Calculated properties

[r²SCAN+rVV10] CsCe2S4 [Pnma]: band centre from the Fermi level (filled shells, S 3p) = -2.30 eV